Computed values

| formula | space group | theory | volume [Å³ per atom] |
|---|---|---|---|
| Bi2 Cd1 Te4 | R-3m | r2SCAN+rVV10 | 33 |